{"formula": "rhombohedral FrSbF6", "sg": "R-3", "xc": "r2SCAN meta-GGA", "field gradient Vzz (Fr) [×10²¹ V/m²]": 9.81, "field gradient's asymmetry (Fr)": 0.00, "field gradient Vzz (Sb) [×10²¹ V/m²]": -1.17, "field gradient's asymmetry (Sb)": 0.00, "quadrupole coupling size (Sb) [MHz]": 15.4, "highest NQR line (Sb) [MHz]": 4.62}
{"formula": "orthorhombic Ti2Ir3Al", "sg": "Cmmm", "xc": "r2SCAN meta-GGA", "field gradient Vzz (Al) [×10²¹ V/m²]": -0.35, "field gradient's asymmetry (Al)": 0.34, "quadrupole coupling size (Al) [MHz]": 1.24, "highest NQR line (Al) [MHz]": 0.363}